Compound	Space group	Theory	Isochoric specific heat at 298 K [J/(g K)]
Ba3Zr2TiO9	P-3m1	r2SCAN	0.394
Na2Ho2B2TeO10	P21/c	r2SCAN	0.433